Computed values

r²SCAN run on tetragonal Sc3CoPd2 (space group P4/mmm) finished: volume of the conventional unit cell = 102.8 Å³, number of formula units Z = 1
HSE06 run on ottemannite Sn2S3 finished: volume of the conventional unit cell (Z = 4) = 505.6 Å³
SCAN run on cubic NbO (space group Pm-3m) finished: volume of the conventional unit cell (6 atoms) = 74.53 Å³, volume per atom = 12.42 Å³
HSE06 run on AgGa3As2Te2 (space group P-4m2) finished: volume of the conventional unit cell = 213.6 Å³, number of formula units Z = 1
PBEsol run on tetragonal LiMgN (space group P4_2/mmc) finished: volume of the conventional unit cell (Z = 2) = 61.81 Å³
PBE run on trigonal CaCd2As2 (space group P-3m1) finished: volume of the conventional unit cell = 123.7 Å³, number of atoms in the cell = 5, volume per atom = 24.74 Å³
PET-OMat-S (machine-learned potential) run on rhombohedral V3Mo3Pd2 (space group R32) finished: volume of the conventional unit cell (hexagonal axes) = 353.3 Å³, number of formula units Z = 3, volume per atom = 14.72 Å³
r²SCAN run on monoclinic Li3WO4(OH) (space group Cc) finished: volume of the conventional unit cell = 374.8 Å³, number of atoms in the cell = 40
SCAN run on rhombohedral TlAlPAs (space group R3m) finished: volume of the conventional unit cell (hexagonal axes) = 297.0 Å³, number of formula units Z = 3
PET-OMAD-S (machine-learned potential) run on orthorhombic CaZr2Ir2 (space group Fmmm) finished: volume of the conventional unit cell (Z = 4) = 437.6 Å³
r²SCAN run on tetragonal Na2TeCl4I2 (space group I4/m) finished: volume of the conventional unit cell (Z = 2) = 608.4 Å³
r²SCAN run on RaRhCuH6 (space group I4/mcm) finished: volume of the conventional unit cell = 518.4 Å³, number of formula units Z = 4
HSE06 run on hexagonal K2Te2 (space group P6_3/mmc) finished: volume of the conventional unit cell (Z = 2) = 341.9 Å³
r²SCAN run on orthorhombic Y2SiGe3 (space group C222_1) finished: volume of the conventional unit cell = 506.4 Å³, number of formula units Z = 4
PBE run on tetragonal HgIn2Se4 (space group I-4) finished: volume of the conventional unit cell = 427.6 Å³, number of formula units Z = 2
r²SCAN run on monoclinic Ti4N (space group P2/m) finished: volume of the conventional unit cell = 72.70 Å³, number of atoms in the cell = 5
rev-vdW-DF2 run on tetragonal CdTeMoO6 (space group P-42_1m) finished: volume of the conventional unit cell (18 atoms) = 254.5 Å³
PBE run on triclinic Mn3CrF10 (space group P-1) finished: volume of the conventional unit cell = 191.1 Å³, number of atoms in the cell = 14
revPBE run on TiPdSi (space group F222) finished: volume of the conventional unit cell (Z = 8) = 371.6 Å³
optB88-vdW run on hexagonal WS3 (space group P6/mmm) finished: volume of the conventional unit cell = 334.8 Å³, number of atoms in the cell = 12
r2SCAN+U run on Rb2KCeF6 (space group P21/c) finished: volume of the conventional unit cell = 418.8 Å³, number of atoms in the cell = 20, volume per atom = 20.94 Å³
LDA run on tetragonal Zr5Ga (space group P4/mmm) finished: volume of the conventional unit cell = 122.7 Å³, number of formula units Z = 1
optB86b-vdW run on perovskite-type Mn4C (space group Pm-3m) (remark: doubtful) finished: volume of the conventional unit cell = 52.76 Å³, number of atoms in the cell = 5, volume per atom = 10.55 Å³
CHGNet 0.3.0 (machine-learned potential) run on orthorhombic Au3InSb2 (space group Cmcm) finished: volume of the conventional unit cell (24 atoms) = 573.6 Å³